DFT results

We ran PET-OMat-S (machine-learned potential) on KTlI2 (R3m) (+1.5% uniaxial strain along [11-20]) and found that its lowest q = 0 optical phonon frequency ν_opt (minus sign if imaginary) is 33.60 cm⁻¹.
We ran MACE-MPA-0 (machine-learned potential) on Sr2RuHgO6 (C2/m) and found that its lowest q = 0 optical phonon frequency ν_opt (minus sign if imaginary) is 53.16 cm⁻¹.
When Zr2PtS6 (P-3m1) (+3% uniaxial strain along [1-100]) is calculated with rVV10, the lowest q = 0 optical phonon frequency ν_opt (minus sign if imaginary) is 26.91 cm⁻¹.
When tetragonal HfZr3Pd2 (P4mm, tetragonal) is calculated with PBEsol, the lowest q = 0 optical phonon frequency ν_opt (minus sign if imaginary) is 71.60 cm⁻¹, the phonon-limited basal-plane resistivity at room temperature is 19.15 μΩ cm, the phonon contribution to the c-axis resistivity at room temperature is 24.56 μΩ cm, the electron-phonon mass enhancement parameter λ is 0.391 and the 300 K electron mean free path is 7.652 nm.
When AgGa3As2Se2 (P-4m2) is calculated with PET-OMAD-S (machine-learned potential), the lowest q = 0 optical phonon frequency ν_opt (minus sign if imaginary) is 41.53 cm⁻¹, the κ_l,avg (300 K) is 3.183 W/mK, the phonon thermal conductivity κ_ph in the plane normal to c at room temperature is 3.894 W/mK, the lattice thermal conductivity κ_L along c at room temperature is 1.762 W/mK and the isotropic average of the lattice thermal conductivity tensor at room temperature in the absence of isotopic disorder is 3.216 W/mK.
We ran PBEsol on trigonal B4P3Sb (P3m1, trigonal) (-0.5% uniaxial strain along [1-100]) and found that its lowest q = 0 optical phonon frequency ν_opt (minus sign if imaginary) is 104.0 cm⁻¹.
When hexagonal Zr3N (P6322, hexagonal) is calculated with PBEsol, the lowest q = 0 optical phonon frequency ν_opt (minus sign if imaginary) is 94.96 cm⁻¹.
When orthorhombic SrCaFe4Ge4 (Cmmm, orthorhombic) is calculated with PET-OMat-S (machine-learned potential), the lowest q = 0 optical phonon frequency ν_opt (minus sign if imaginary) is 77.25 cm⁻¹.